{"formula": "SnCa2O4", "sg": "Pbam, #55", "case": "electrons in the conduction band", "xc": "r²SCAN + SOC", "highest power factor over relaxation time (300 K) [×10¹⁰ W/(m K² s)]": 2.6, "highest power factor over relaxation time (600 K) [×10¹⁰ W/(m K² s)]": 7.3, "highest power factor over relaxation time (900 K) [×10¹⁰ W/(m K² s)]": 13}
{"formula": "Rb5SiO5H", "sg": "C2/m, #12", "case": "free holes", "xc": "HSE06 + SOC", "remark": "The holes are so heavy that they may hop rather than move in bands, which the calculation assumes", "highest power factor over relaxation time (300 K) [×10¹⁰ W/(m K² s)]": 4.0, "highest power factor over relaxation time (600 K) [×10¹⁰ W/(m K² s)]": 3.5, "highest power factor over relaxation time (900 K) [×10¹⁰ W/(m K² s)]": 2.8}
{"formula": "Al4BaO7", "sg": "Pnma, #62", "case": "free holes", "xc": "r²SCAN + SOC", "remark": "The holes are so heavy that they may hop rather than move in bands, which the calculation assumes", "highest power factor over relaxation time (300 K) [×10¹⁰ W/(m K² s)]": 7.9, "highest power factor over relaxation time (600 K) [×10¹⁰ W/(m K² s)]": 12, "highest power factor over relaxation time (900 K) [×10¹⁰ W/(m K² s)]": 12}
{"formula": "BaSrCaSeO6", "sg": "F-43m", "case": "electrons", "xc": "r²SCAN + SOC", "highest power factor over relaxation time (with a coefficient of at least 100 microvolt per K, 300 K) [×10¹⁰ W/(m K² s)]": 2.9, "highest power factor over relaxation time (with a coefficient of at least 100 microvolt per K, 600 K) [×10¹⁰ W/(m K² s)]": 19}
{"formula": "Cu3K3As2", "sg": "R-3m, #166", "case": "free holes", "xc": "r²SCAN + SOC", "remark": "The undoped crystal's own electrons and holes change the coefficient by 10 μV/K or more up to 10¹⁸ per cm³ at 900 K, and the second set's often at heavier doping and lower temperature too. Those values hang on the gap, and on giving electrons and holes the same relaxation time. r2SCAN usually makes a gap too narrow. HSE06 gives these bands a gap of 2.04 eV", "highest power factor over relaxation time (300 K) [×10¹⁰ W/(m K² s)]": 19, "highest power factor over relaxation time (600 K) [×10¹⁰ W/(m K² s)]": 36, "highest power factor over relaxation time (900 K) [×10¹⁰ W/(m K² s)]": 41}
{"formula": "κ-Ga2O3", "sg": "Pna21", "case": "holes", "xc": "HSE06 + SOC", "remark": "The holes are so heavy that they may hop rather than move in bands, which the calculation assumes", "highest power factor over relaxation time (300 K) [×10¹⁰ W/(m K² s)]": 7.6, "highest power factor over relaxation time (600 K) [×10¹⁰ W/(m K² s)]": 8.4, "highest power factor over relaxation time (900 K) [×10¹⁰ W/(m K² s)]": 8.9}
{"formula": "chalcopyrite AlGaAs2", "case": "electrons in the conduction band", "xc": "r²SCAN + SOC", "highest power factor over relaxation time (300 K) [×10¹⁰ W/(m K² s)]": 22, "highest power factor over relaxation time (600 K) [×10¹⁰ W/(m K² s)]": 72, "highest power factor over relaxation time (900 K) [×10¹⁰ W/(m K² s)]": 130}
{"formula": "PdGeS", "sg": "Pca21", "case": "electrons", "xc": "r²SCAN + SOC", "remark": "The undoped crystal's own electrons and holes change the coefficient by 10 μV/K or more up to 10¹⁹ per cm³ at 600 K and up to 10²⁰ at 900 K, and the second set's often at heavier doping and lower temperature too. Those values hang on the gap, and on giving electrons and holes the same relaxation time. r2SCAN usually makes a gap too narrow. HSE06 gives these bands a gap of 0.46 eV", "highest power factor over relaxation time (300 K) [×10¹⁰ W/(m K² s)]": 7.2, "highest power factor over relaxation time (600 K) [×10¹⁰ W/(m K² s)]": 26, "highest power factor over relaxation time (900 K) [×10¹⁰ W/(m K² s)]": 51}
{"formula": "PbZr3O4F6", "sg": "Fm-3m", "case": "electrons", "xc": "HSE06 + SOC", "highest power factor over relaxation time (300 K) [×10¹⁰ W/(m K² s)]": 15, "highest power factor over relaxation time (600 K) [×10¹⁰ W/(m K² s)]": 22, "highest power factor over relaxation time (900 K) [×10¹⁰ W/(m K² s)]": 23}
{"formula": "Ti4SrBa3O12", "sg": "I4mm, #107", "case": "electrons in the conduction band", "xc": "r²SCAN + SOC", "highest power factor over relaxation time (300 K) [×10¹⁰ W/(m K² s)]": 10, "highest power factor over relaxation time (600 K) [×10¹⁰ W/(m K² s)]": 24, "highest power factor over relaxation time (900 K) [×10¹⁰ W/(m K² s)]": 38}
{"formula": "orthorhombic HfCaO3", "sg": "Pnma, #62", "case": "free holes", "xc": "HSE06 + SOC", "highest power factor over relaxation time (300 K) [×10¹⁰ W/(m K² s)]": 11, "highest power factor over relaxation time (600 K) [×10¹⁰ W/(m K² s)]": 22, "highest power factor over relaxation time (900 K) [×10¹⁰ W/(m K² s)]": 28}
{"formula": "Sr2CrN3", "sg": "P-1", "case": "electrons", "xc": "r²SCAN + SOC", "remark": "The undoped crystal's own electrons and holes change the coefficient by 10 μV/K or more up to 10¹⁹ per cm³ at 900 K, and the second set's often at heavier doping and lower temperature too. Those values hang on the gap, and on giving electrons and holes the same relaxation time. r2SCAN usually makes a gap too narrow. HSE06 gives these bands a gap of 1.94 eV", "highest power factor over relaxation time (300 K) [×10¹⁰ W/(m K² s)]": 11, "highest power factor over relaxation time (600 K) [×10¹⁰ W/(m K² s)]": 23, "highest power factor over relaxation time (900 K) [×10¹⁰ W/(m K² s)]": 29}